Formula, Symmetry, Theory, Result
W2Mo2Ru10AgIr, Imm2, HSE06 hybrid DFT, cell volume V (32 atoms) 446.7 Å³; volume per atom 13.96 Å³
cubic Br₁₅RuZr₆, Im3̄m, r2SCAN+rVV10, volume of the conventional unit cell (44 atoms) 1244 Å³; volume per atom 28.27 Å³
hexagonal LiO₄RbW, P6₃, GGA-PBEsol, unit cell volume 254.5 Å³; number of formula units Z 2; volume per atom 18.18 Å³
ZrTiPt2Si2, P-4m2, GGA-PBEsol, cell volume 105.8 Å³; number of formula units Z 1
zincblende GeSi, F4̄3m, r2SCAN meta-GGA, unit cell volume 170.4 Å³; number of formula units Z 4; volume per atom 21.30 Å³
Ti2Mo, C2/m, PET-OMat-S (machine-learned potential), cell volume V (6 atoms) 99.54 Å³; volume per atom 16.59 Å³
Zr3FeSb3, Cmc21, r2SCAN meta-GGA, volume of the unit cell 604.0 Å³; number of atoms in the cell 28
rhombohedral CoMoO₆Zn₂, R3, r2SCAN+U, unit cell volume (hexagonal axes) 321.0 Å³; number of formula units Z 3; volume per atom 10.70 Å³
monoclinic FO₃SnV, C2/c, r2SCAN+rVV10, unit cell volume 571.7 Å³; number of atoms in the cell 48
monoclinic Ca₂O₇V₂, C2/m, r2SCAN+D3(BJ)-ATM, unit cell volume 320.3 Å³; number of formula units Z 2
tetragonal MoSi₂, P4/mmm, GGA-PBEsol, unit cell volume 46.71 Å³; number of formula units Z 1
triclinic Li₂O₅SiTi, P1̄, r2SCAN+U, conventional cell volume 190.4 Å³; number of atoms in the cell 18
triclinic InNb₄₈Si₁₅, P1, r2SCAN meta-GGA, unit cell volume 1098 Å³; number of atoms in the cell 64
tetragonal Hf₂O₈SiZr, P4̄2m, HSE06 hybrid DFT, volume of the conventional unit cell 124.0 Å³; number of formula units Z 1; volume per atom 10.33 Å³
trigonal Co₄Ni₃Pd₃, P3m1, EAM (force field), conventional cell volume (Z = 1) 124.0 Å³
cubic InO₄V, F4̄3m, r2SCAN meta-GGA, unit cell volume (Z = 4) 631.3 Å³; volume per atom 26.31 Å³
NaMoRe2O6, P-1, r2SCAN meta-GGA, volume of the conventional unit cell 230.8 Å³; number of formula units Z 2; volume per atom 11.54 Å³
IrP2O5, P-1, r2SCAN+rVV10, unit-cell volume (16 atoms) 205.6 Å³
monoclinic F₄GeSn, P2/c, optB86b-vdW, volume of the conventional unit cell (12 atoms) 202.0 Å³
monoclinic OTa₆, C2/m, r2SCAN meta-GGA, cell volume 227.8 Å³; number of atoms in the cell 14
3R-NbSe₂, -, optB86b-vdW, "volume of the unit cell (hexagonal axes, 9 atoms) 196.7 Å³"
monoclinic Ag₂HfO₄Sn, Cm, rev-vdW-DF2, cell volume 212.6 Å³; number of formula units Z 2
orthorhombic Al₂GaP₃, Immm, SG4, volume of the unit cell 191.9 Å³; number of formula units Z 2; volume per atom 15.99 Å³
Lu7Pd2Te2, Imm2, r2SCAN meta-GGA, cell volume (22 atoms) 559.5 Å³